DFT results

Gd2NiO4 (space group I4/mmm) | DFT (PBE) | volume per atom 12.9 Å³ per atom
TlLuF6 (space group P-6) | r2SCAN+rVV10 | volume per atom 12.6 Å³ per atom
ZrWTi2Ge4 (space group I-4m2) | r2SCAN meta-GGA | volume per atom 17.8 Å³ per atom
CaPb3Se4 (space group Pm-3m) | DFT (PBEsol) | volume per atom 27.8 Å³ per atom
ordered ZrTe0.5Se0.5 (space group P-6m2) | optB86b-vdW | volume per atom 21.8 Å³ per atom
Hf2NbP2N (space group R3m) | r2SCAN meta-GGA | volume per atom 15.1 Å³ per atom
Cu3Au2O6 (space group C2) | r2SCAN meta-GGA | volume per atom 12.7 Å³ per atom
ordered Ga1.5Al0.5O3 (space group R3) | DFT (PBEsol) | volume per atom 9.4 Å³ per atom